| crystal | space group | system | theory | remark | maximum zone-center phonon frequency (no LO-TO splitting) [cm-1] |
|---|---|---|---|---|---|
| Tl2Pb(SeO4)2 | #166 | - | r2SCAN+rVV10 | has imaginary modes; without LO-TO splitting | 867 |
| Cs2Cu2Cl2IBr | Amm2 | +4.5% uniaxial strain along [001], other dimensions held | r2SCAN meta-GGA | without LO-TO splitting | 233 |